Simulation summary

BiSb2Au3F18 [Immm] / PET-MAD-S 1.6 (machine-learned potential) / unit cell volume 1029 Å³ / number of formula units Z 2 / volume per atom 21.44 Å³
In2SiSTe2 [P3m1] / PET-MAD-S 1.6 (machine-learned potential) / unit cell volume 161.6 Å³ / number of atoms in the cell 6
strontium copper neptunium oxide Sr2CuNpO6 [C2/m] / r²SCAN / unit cell volume 275.8 Å³ / number of atoms in the cell 20
sodium gold silicide NaAu2Si [Pnma] / r²SCAN / unit cell volume (16 atoms) 299.2 Å³
Na3MgSbTe [R3m] / r2SCAN+rVV10 / unit cell volume (hexagonal axes) 529.7 Å³ / number of formula units Z 3
Co2P3O10 [P2_1/m] / r2SCAN+U / unit cell volume (30 atoms) 342.6 Å³
Nb4Ga2BC [P312] / PET-OMAD-S (machine-learned potential) / unit cell volume (Z = 3) 348.4 Å³
lithium niobium oxide Li3NbO3 [Pmn2_1] / r²SCAN / unit cell volume (42 atoms) 406.1 Å³ / volume per atom 9.670 Å³
AgInSTe [I2_12_12_1] / HSE / unit cell volume (Z = 4) 467.0 Å³ / volume per atom 29.19 Å³
PdAuIn intermetallic [Imma] / BLYP / unit cell volume (Z = 4) 277.7 Å³
V6Mo3Mn intermetallic [P2_1/m] / r²SCAN / unit cell volume (Z = 2) 276.4 Å³
Sr2PtPdPb4 [Amm2] / r²SCAN / unit cell volume 429.8 Å³ / number of formula units Z 2
Cd4S2SeTe [R3m] / r2SCAN0+SOC / unit cell volume (hexagonal axes) 676.5 Å³ / number of formula units Z 3
BaSr7Al12O24Se2 [R3m] / HSE / unit cell volume (hexagonal axes) 2445 Å³ / number of formula units Z 3
cadmium zinc tungsten oxide CdZnW2O8 [P2] / PET-MAD-S 1.6 (machine-learned potential) / unit cell volume 141.0 Å³ / number of formula units Z 1 / volume per atom 11.75 Å³
inverse Heusler Fe2CoSi [F-43m] / r²SCAN / unit cell volume 172.5 Å³ / number of formula units Z 4
Th2N2ClF [R3m] / SevenNet-0 (machine-learned potential) / unit cell volume (hexagonal axes, Z = 3) 345.8 Å³ / volume per atom 19.21 Å³
ZnCr2O2(PO4)2 [P2_1/c] / r2SCAN+U / unit cell volume (30 atoms) 325.5 Å³
strontium iron niobate [P2_1/c] / r2SCAN+rVV10 (remark: not the ground state) / unit cell volume 248.1 Å³ / number of formula units Z 2
MgCdZn2Se3S [Cm] / GGA-PBEsol / unit cell volume (32 atoms) 764.6 Å³ / volume per atom 23.89 Å³
Sr4AsPClBr [P2/m] / GGA-PBEsol / unit cell volume (8 atoms) 244.1 Å³
In2AlN3 [P-3m1] / GGA-PBEsol / unit cell volume 66.59 Å³ / number of formula units Z 1
potassium sodium oxide KNa3O2 [C2/m] / r²SCAN / unit cell volume 405.4 Å³ / number of formula units Z 4
Cd2Al [Cmmm] / GGA-PBEsol / unit cell volume 237.1 Å³ / number of formula units Z 4